[r2SCAN] monoclinic Pt4 Zn2 Zr3 [C2/m]: E_hull = 88 meV/atom, crystal binding energy relative to isolated atoms = 5.67 eV/atom, D(E_F) = 0.58 per eV per atom, bare Sommerfeld coefficient = 12.33 mJ/(mol K²), D_calc = 12.4 g/cc, formation enthalpy with spin-orbit coupling = -0.901 eV/atom
[r2SCAN] trigonal Mn1 O8 Rb1 Tc2 [P-3]: E_hull = 108 meV/atom, crystal binding energy relative to isolated atoms = 5.00 eV/atom, D(E_F) = 0.46 per eV per atom, bare Sommerfeld coefficient = 13.0 mJ/(mol K²), D_calc = 3.75 g/cc
[r2SCAN] MgRh6Ge4 [P-6m2]: E_hull = 2 meV/atom, crystal binding energy relative to isolated atoms = 5.10 eV/atom, D(E_F) = 0.38 per eV per atom, bare Sommerfeld coefficient = 10.0 mJ/(mol K²), D_calc = 9.35 g/cc
[r2SCAN] orthorhombic Au1 Ni5 [Cmmm]: E_hull = 82 meV/atom, crystal binding energy relative to isolated atoms = 4.37 eV/atom, D(E_F) = 1.36 per eV per atom, bare Sommerfeld coefficient = 19.20 mJ/(mol K²), D_calc = 11.58 g/cc, formation enthalpy with spin-orbit coupling = 0.068 eV/atom
[r2SCAN] La2Pd3PtAl2 [P3m1]: E_hull = 17 meV/atom, crystal binding energy relative to isolated atoms = 5.12 eV/atom, D(E_F) = 0.49 per eV per atom, bare Sommerfeld coefficient = 9.28 mJ/(mol K²), D_calc = 8.44 g/cc, formation enthalpy with spin-orbit coupling = -0.980 eV/atom
[r2SCAN] cubic Ga4 Rh4 Sr3 [I-43m]: E_hull = 29 meV/atom, crystal binding energy relative to isolated atoms = 4.20 eV/atom, D(E_F) = 0.45 per eV per atom, bare Sommerfeld coefficient = 11.7 mJ/(mol K²), D_calc = 6.82 g/cc
[r²SCAN+rVV10] YAsTe [P4/nmm]: E_hull = 47 meV/atom, crystal binding energy relative to isolated atoms = 4.65 eV/atom, D(E_F) = 0.32 per eV per atom, bare Sommerfeld coefficient = 2.22 mJ/(mol K²), D_calc = 6.48 g/cc, formation enthalpy with spin-orbit coupling = -1.341 eV/atom
[r2SCAN] Sc3MnGa3Si2 [P-62m]: E_hull = 56 meV/atom, crystal binding energy relative to isolated atoms = 4.30 eV/atom, D(E_F) = 0.47 per eV per atom, bare Sommerfeld coefficient = 9.90 mJ/(mol K²), D_calc = 4.99 g/cc
[r²SCAN+rVV10] orthorhombic Ba1 Bi3 Ir1 [Pmn2_1]: E_hull = 108 meV/atom, crystal binding energy relative to isolated atoms = 3.89 eV/atom, D(E_F) = 0.58 per eV per atom, bare Sommerfeld coefficient = 6.80 mJ/(mol K²), D_calc = 10.6 g/cc, formation enthalpy with spin-orbit coupling = -0.367 eV/atom
[r2SCAN] tetragonal As2 Co1 Na1 Ni1 [I-4m2]: E_hull = 2 meV/atom, crystal binding energy relative to isolated atoms = 3.59 eV/atom, D(E_F) = 0.52 per eV per atom, bare Sommerfeld coefficient = 6.10 mJ/(mol K²), D_calc = 5.96 g/cc
[r2SCAN] hexagonal Al3 Ir1 Ni2 Sc3 [P-62m]: E_hull = 77 meV/atom, crystal binding energy relative to isolated atoms = 5.09 eV/atom, D(E_F) = 0.77 per eV per atom, bare Sommerfeld coefficient = 16.47 mJ/(mol K²), D_calc = 5.90 g/cc, formation enthalpy with spin-orbit coupling = -0.721 eV/atom
[r2SCAN] Y2Ni4GeP3 [P-4m2]: E_hull = 41 meV/atom, crystal binding energy relative to isolated atoms = 5.07 eV/atom, D(E_F) = 0.45 per eV per atom, bare Sommerfeld coefficient = 10.6 mJ/(mol K²), D_calc = 6.64 g/cc